First-principles data

ScTiZn (space group P4/nmm) / BEEF-vdW / DOS within ~0.2 eV of E_F: 0.934 states/eV per atom